Simulation summary

formula & symmetry & method & remark & result \\
\hline
LiAl7Si2N10 & P21 & DFT (r2SCAN) & - & interband spacing to the next-higher band at the electron band edge 0.99 eV; m*$_{DOS}$,h 5.98 m0; closest approach in energy of the next band to the lowest conduction band in the vicinity of the CBM 0.87 eV \\
trigonal PbLi$_{2}$F$_{6}$ & P$\bar{3}$1m & r2SCAN+rVV10 & or more & interband spacing to the next-higher band at the electron band edge 5.00 eV; closest approach in energy of the next band to the lowest conduction band in the vicinity of the CBM 5.00 eV \\